La1 Mo1 O4 (C2/c), compare: mixture
functional: RPBE
volume in RPBE: 14.99 Å³ per atom
formation energy in RPBE: -2.493 eV per atom
largest moment on an atom in RPBE: 0.41 μB

Al8 C7 Zr1 (R3̄m), Co at infinite dilution
functional: r2SCAN
remark: it replaces Al
heat of solution at saturation: 2.48 eV
change of volume: -2.0 Å³ per solute atom
solute moment: 1.9 μB